DFT results

Compound & Symmetry & Theory & Result \\
\hline
CsICl$_{6}$ & R$\bar{3}$m & HSE06 & volume of the conventional unit cell (hexagonal axes) 840.5 Å³; number of atoms in the cell 24 \\
ZrTiNbGa & Cmm2 & HSE06 & volume of the conventional unit cell 145.3 Å³; number of atoms in the cell 8 \\
germanium disulphide & P3$_{1}$21 & r2SCAN & volume of the conventional unit cell (Z = 3) 210.2 Å³ \\
Rh$_{2}$YCa & P4/mmm & PBEsol & volume of the conventional unit cell 77.12 Å³; number of formula units Z 1; volume per atom 19.28 Å³ \\
LuCu5S4 & C2/c & PBE & volume of the conventional unit cell 675.2 Å³; number of atoms in the cell 40; volume per atom 16.88 Å³ \\
AlCu$_{14}$Mn & Amm2 & r2SCAN & volume of the conventional unit cell (Z = 2) 378.9 Å³ \\
SiWCN & P3m1 & OFR2 & volume of the conventional unit cell 43.53 Å³; number of atoms in the cell 4 \\
AlTi$_{4}$GeN$_{2}$ & P$\bar{6}$m2 & r2SCAN & volume of the conventional unit cell (8 atoms) 103.1 Å³ \\
zinc blende cadmium(II) selenide & F$\bar{4}$3m & PBE+D3(BJ) & volume of the conventional unit cell 229.1 Å³; number of formula units Z 4 \\
SnCd$_{4}$S$_{2}$Se$_{3}$ & R$\bar{3}$m & r2SCAN & volume of the conventional unit cell (hexagonal axes, 30 atoms) 682.3 Å³; volume per atom 22.74 Å³ \\
Sn$_{2}$Mg$_{4}$STe$_{5}$ & P3m1 & LDA & volume of the conventional unit cell 313.9 Å³; number of formula units Z 1 \\
alpha-elemental tantalum & - & r2SCAN & volume of the conventional unit cell (2 atoms) 36.10 Å³; volume per atom 18.05 Å³ \\
calcium tellurate & Cmcm & r2SCAN & volume of the conventional unit cell 366.4 Å³; number of formula units Z 4; volume per atom 15.27 Å³ \\
TiOs2Sn & Fm-3m & rSCAN & volume of the conventional unit cell 249.2 Å³; number of atoms in the cell 16 \\
rubidium auride & Pm$\bar{3}$m & PBE & volume of the conventional unit cell 74.03 Å³; number of formula units Z 1 \\
MnWP$_{2}$ & P6$_{3}$/mmc & r2SCAN & volume of the conventional unit cell (8 atoms) 111.7 Å³; volume per atom 13.96 Å³ \\